DFT results

interface of InAlN (In fraction 0.125) with In0.1875Al0.0625Ga0.75N, (0001) orientation, at the in-plane lattice constant of Al0.0625Ga0.9375N | HSE06+SOC (remark: this method failed a lab check: barrier for holes) | valence band offset ΔEv (positive if lower in the second layer): -0.625 eV
interface of Al0.3125Ga0.6875As0.5625P0.4375 with InAlP (In fraction 0.4375), (001) orientation, at the in-plane lattice constant of GaAs | HSE06+SOC | valence band offset ΔEv (positive if lower in the second layer): 0.499 eV | computed band gap of the first layer: 1.852 eV | computed band gap of the second layer: 2.177 eV
interface of KTaO3 with SrHf0.25Ti0.75O3, (001) orientation, at the in-plane lattice constant of KTaO3 | a dielectric-dependent hybrid+SOC | valence band offset ΔEv (positive if lower in the second layer): -0.131 eV | computed band gap of the first layer: 3.775 eV | computed band gap of the second layer: 3.687 eV
interface of Al0.4375Ga0.5625As0.4375P0.5625 with In0.1875Al0.8125As0.4375P0.5625, (001) orientation, at the in-plane lattice constant of GaAs | HSE06+SOC | valence band offset ΔEv (positive if lower in the second layer): 0.294 eV | computed band gap of the first layer: 1.841 eV | computed band gap of the second layer: 2.006 eV
interface of β-(Al0.75Ga0.25)2O3 with β-AlGaO3, (001) orientation, at the in-plane lattice constant of β-(Al0.75Ga0.25)2O3 | a dielectric-dependent hybrid+SOC (remark: this method failed a lab check: barrier for holes) | valence band offset ΔEv (positive if lower in the second layer): -0.165 eV
interface of InAsP (P fraction 0.875) with MgSTe (Te fraction 0.375), (110) orientation, at the in-plane lattice constant of InP | HSE06+SOC | valence band offset ΔEv (positive if lower in the second layer): 0.620 eV | computed band gap of the first layer: 1.244 eV | computed band gap of the second layer: 2.818 eV
interface of La0.5Bi0.5Al0.75Y0.25O3 with LaAlO3, (001) orientation, at the in-plane lattice constant of LaAlO3 | a dielectric-dependent hybrid+SOC | valence band offset ΔEv (positive if lower in the second layer): 1.000 eV | computed band gap of the first layer: 3.599 eV | computed band gap of the second layer: 5.680 eV
interface of Ca0.5Pb0.5SnO3 with SrSnO3, (001) orientation, at the in-plane lattice constant of Ca0.5Pb0.5SnO3 | a dielectric-dependent hybrid+SOC | valence band offset ΔEv (positive if lower in the second layer): 1.395 eV | computed band gap of the first layer: 3.340 eV | computed band gap of the second layer: 4.428 eV
interface of ZnO with CdZnO (Cd fraction 0.25), (10−10) orientation, at the in-plane lattice constant of Cd0.125Zn0.875O | HSE06+SOC (remark: this method failed a lab check: barrier for holes) | valence band offset ΔEv (positive if lower in the second layer): -0.006 eV